Calculated properties

1. antiperovskite Sr3SnO (space group Pm-3m), O_Sn defect: r2SCAN+rVV10 with HSE06 band edges (remark: further charges may be stable) number of unpaired electrons in the +1 charge state 1
2. BaSr4Au2O8 (space group I4/mmm), H_i defect: r2SCAN with HSE06 band edges number of unpaired electrons in the +1 charge state 0.00, number of unpaired electrons in the 0 charge state 1, number of unpaired electrons in the -1 charge state 0.00
3. Ba3AlF9 (space group Pnma), S_F defect, Wyckoff 4c, x = 0.36, y = 0.25, z = 0.65: r2SCAN with HSE06 band edges (remark: further charges may be stable) number of unpaired electrons in the +3 charge state 0.00, number of unpaired electrons in the +1 charge state 0.00, number of unpaired electrons in the 0 charge state 1, number of unpaired electrons in the -1 charge state 0.00
4. sulvanite Cu3NbS4 (space group P-43m), Mn_Nb defect: r2SCAN with HSE06 band edges number of unpaired electrons in the 0 charge state 2, number of unpaired electrons in the -1 charge state 3, number of unpaired electrons in the -2 charge state 4
5. V2O3(SeO3)2 (space group P21/c), Nb on V's site, site 4e at 0.39 0.13 0.63: r2SCAN+rVV10 with HSE06 band edges number of unpaired electrons in the +3 charge state 1, number of unpaired electrons in the +2 charge state 0.00, number of unpaired electrons in the +1 charge state 1, number of unpaired electrons in the 0 charge state 0.00
6. La2W2O9 (space group P-1), Mg_La defect, Wyck. 2i, x/a = 0.34, y/b = 0.85, z/c = 0.74: r2SCAN with HSE06 band edges (remark: further charges may be stable) number of unpaired electrons in the +3 charge state 0.00, number of unpaired electrons in the +1 charge state 0.00, number of unpaired electrons in the 0 charge state 1, number of unpaired electrons in the -1 charge state 0.00
7. ZnBe2Se3 (space group Cc), vanadium atom occupying a zinc lattice site: r2SCAN with HSE06 band edges number of unpaired electrons in the +1 charge state 2, number of unpaired electrons in the 0 charge state 3, number of unpaired electrons in the -1 charge state 4
8. B6As (space group R-3m), Ge_As defect: r2SCAN with HSE06 band edges (remark: further charges may be stable) number of unpaired electrons in the 0 charge state 1, number of unpaired electrons in the -1 charge state 0.00